monoclinic ZnCd3SSeTe2 (No. 8)
functional: Stillinger-Weber (force field)
volume per atom: 28.5 Å^3/atom

CsCl-type LaMg (1 0 0), top layer La, then Mg
functional: r2SCAN meta-GGA
E_vac − EF: 2.46 eV